Computed values

We ran DFT (r2SCAN) on KIrSn4 (I4/mcm) and found that its unit cell volume (Z = 4) is 701.5 Å³. When Y₂HfO₅ (Cmcm) is calculated with MACE-MPA-0 (machine-learned potential), the unit cell volume (Z = 4) is 508.4 Å³.